Computed values

formula, symmetry, method, remark, result, measured
HfRh4Zn2Si, P4/mmm, r2SCAN, -, energy above hull (E_hull) 0.0 meV/atom; cohesive energy (E_coh) 5.30 eV atom⁻¹; density of states at the Fermi level 0.20 per eV per atom; band value of the electronic specific heat coefficient 3.76 mJ/(mol K²); ρ_calc 11.17 g/cm3; formation enthalpy with spin-orbit coupling -0.832 eV atom⁻¹, -
Ba3Sc2MoO9, P-3m1, "PET-MAD, by thermodynamic integration", -, melting point predicted by a universal machine-learning interatomic potential 1863 K; heat of fusion by a universal potential 320 kJ/mol; volume change on fusion calculated with a universal interatomic potential 34.7 %, -
HfCo4Sn6, I-42m, r2SCAN, -, energy above hull (E_hull) 165 meV/atom; cohesive energy (E_coh) 4.05 eV atom⁻¹; density of states at the Fermi level 0.47 per eV per atom; band value of the electronic specific heat coefficient 12.1 mJ/(mol K²); ρ_calc 9.30 g/cm3; formation enthalpy with spin-orbit coupling 0.025 eV atom⁻¹, -
InSiSe3, P-31m, r2SCAN+rVV10, -, entropy of lattice vibrations at 50 K 23.5 J/(mol K); entropy of lattice vibrations at 100 K 66.0 J/(mol K); entropy of lattice vibrations at 200 K 130.5 J/(mol K); entropy of lattice vibrations at 298 K 174.5 J/(mol K); entropy of lattice vibrations at 600 K 257.5 J/(mol K); entropy of lattice vibrations at 1000 K 320.5 J/(mol K), -
YMn4Ga8, I4/mmm, r2SCAN, -, energy above hull (E_hull) 48 meV/atom; cohesive energy (E_coh) 3.35 eV atom⁻¹; density of states at the Fermi level 0.44 per eV per atom; band value of the electronic specific heat coefficient 13.5 mJ/(mol K²); ρ_calc 6.95 g/cm3, -
quadruple perovskite Cs4Bi2CdCl12, -, r2SCAN+rVV10, -, isochoric molar heat capacity at 50 K 270 J/(mol K); isochoric molar heat capacity at 100 K 378 J/(mol K); isochoric molar heat capacity at 200 K 443 J/(mol K); isochoric molar heat capacity at 298 K 458 J/(mol K); isochoric molar heat capacity at 600 K 469 J/(mol K); isochoric molar heat capacity at 1000 K 473 J/(mol K), -
MgZnNiF6, P-31c, r2SCAN+U, -, isochoric molar heat capacity at 50 K 22.5 J/(mol K); isochoric molar heat capacity at 100 K 77.4 J/(mol K); isochoric molar heat capacity at 200 K 154.8 J/(mol K); isochoric molar heat capacity at 298 K 187.2 J/(mol K); isochoric molar heat capacity at 600 K 214.2 J/(mol K); isochoric molar heat capacity at 1000 K 220.5 J/(mol K), -
LiRuO3, P2_1/m, PBEsol+DMFT, -, electronic specific heat coefficient Cel/T 10.070 mJ/(mol K²), -
Sc2HfPd, P4/mmm, PBEsol+DMFT, -, electronic specific heat coefficient Cel/T 12.760 mJ/(mol K²), -
Ba2Sr3Mg4, P-3m1, r2SCAN, -, energy above hull (E_hull) 69 meV/atom; cohesive energy (E_coh) 1.82 eV atom⁻¹; density of states at the Fermi level 0.97 per eV per atom; band value of the electronic specific heat coefficient 20.52 mJ/(mol K²); ρ_calc 2.82 g/cm3, -
Ba2CoF6, Cmce, r2SCAN+U, -, entropy of lattice vibrations at 50 K 24.3 J/(mol K); entropy of lattice vibrations at 100 K 81.9 J/(mol K); entropy of lattice vibrations at 200 K 188.1 J/(mol K); entropy of lattice vibrations at 298 K 265.5 J/(mol K); entropy of lattice vibrations at 600 K 414.0 J/(mol K); entropy of lattice vibrations at 1000 K 527.4 J/(mol K), -
TiFe3, Cmcm, r2SCAN, -, energy above hull (E_hull) 52 meV/atom; cohesive energy (E_coh) 4.78 eV atom⁻¹; density of states at the Fermi level 0.62 per eV per atom; band value of the electronic specific heat coefficient 5.84 mJ/(mol K²); ρ_calc 7.16 g/cm3, -
anti-CdCl2-type Cs2O, R-3m, r2SCAN+rVV10, -, isochoric molar heat capacity at 50 K 41.1 J/(mol K); isochoric molar heat capacity at 100 K 58.5 J/(mol K); isochoric molar heat capacity at 200 K 69.3 J/(mol K); isochoric molar heat capacity at 298 K 72.3 J/(mol K); isochoric molar heat capacity at 600 K 74.1 J/(mol K); isochoric molar heat capacity at 1000 K 74.7 J/(mol K), heat capacity 76 J/(mol K) (298 K)
SrNiRhAs2, P4/nmm, r2SCAN, -, energy above hull (E_hull) 6 meV/atom; cohesive energy (E_coh) 4.33 eV atom⁻¹; density of states at the Fermi level 0.68 per eV per atom; band value of the electronic specific heat coefficient 7.95 mJ/(mol K²); ρ_calc 7.49 g/cm3, -
CrRhAl2, Fm-3m, r2SCAN, -, energy above hull (E_hull) 26 meV/atom; cohesive energy (E_coh) 4.70 eV atom⁻¹; density of states at the Fermi level 0.32 per eV per atom; band value of the electronic specific heat coefficient 3.00 mJ/(mol K²); ρ_calc 6.33 g/cm3, -
FeCoY amorphous alloy (atomic ratio Fe:Co:Y = 66:20:14), -, r2SCAN, a learned potential made the glass, phonon contribution to the entropy at 300 K 3.80 k_B per atom; zero-point energy 34.0 meV/atom, -
Rh3CoRu4, P2/m, PBEsol+DMFT, -, electronic specific heat coefficient Cel/T 32.680 mJ/(mol K²), -
TaCuZn2, P4mm, r2SCAN, -, energy above hull (E_hull) 87 meV/atom; cohesive energy (E_coh) 3.74 eV atom⁻¹; density of states at the Fermi level 0.39 per eV per atom; band value of the electronic specific heat coefficient 3.68 mJ/(mol K²); ρ_calc 10.97 g/cm3; formation enthalpy with spin-orbit coupling -0.043 eV atom⁻¹, -
SrCaS2, R-3m, r2SCAN, -, S at 298.15 K 122.76 J/(mol K), -
CuAl3, Pm-3n, r2SCAN, -, softest optical mode frequency at q = 0 (negative if unstable) 76.33 1/cm; linear CTE α_avg (300 K) 23.30 10⁻⁶/K; mean Gruneisen parameter ⟨γ⟩ (300 K) 2.746; CP(T = 300 K) 97.56 J/(mol K); S at 298.15 K 132.56 J/(mol K), -
Pt-doped NiAl3 (Pt on 2/8 Ni sites), -, r2SCAN, -, relative formation volume -0.172 %; formation enthalpy -0.480 eV/atom; energy above the convex hull of competing phases 0.013 eV/atom, -
"a-B:H (78 at.% B and 22 at.% H, 1.967 g/cm3)", -, r2SCAN+rVV10, a learned potential made the glass; the alloy has partly unmixed, phonon contribution to the entropy at 300 K 0.744 k_B per atom; zero-point energy 154 meV/atom, -
cubic PbVO3, Pm-3m, PBEsol+DMFT, -, electronic specific heat coefficient Cel/T 8.045 mJ/(mol K²), -
CaGa2Sb2O7, R32, "r2SCAN, harmonic, at constant volume", -, lattice specific heat at 298 K in the harmonic approximation (r2SCAN) 233 J/(mol K), -